compound & theory & remark & interfacial work of separation [J m⁻²] & work of adhesion (lesser of the work of separation and twice the metal surface energy) [J m⁻²] & wetting angle [deg] \\
\hline
Ag(001) bonded to baddeleyite-type HfO$_2$(001) & r2SCAN+rVV10 & this method failed a lab check: a work of adhesion's change between two substrates & 0.81 & 0.81 & 112 \\